Simulation summary

Crystal, Symmetry, Theory, Result
Rb4PdPtH4, Cmmm, PBEsol, conventional cell volume 451.8 Å³; number of formula units Z 2
CaCl2F8, No. 97, r²SCAN, conventional cell volume (Z = 2) 317.2 Å³; volume per atom 14.42 Å³